r²SCAN+rVV10 run on amorphous Ti66La34 oxide (remark: a learned potential made the glass) finished: optical dielectric constant = 4.86, zero-frequency dielectric constant = 27.2
MACE-MPA-0 (machine-learned potential) run on MnNi5Ga4 (P4/mmm) finished: elastic tensor component C44 = 81.85 GPa, Voigt-Reuss-Hill Poisson ratio ν_VRH = 0.406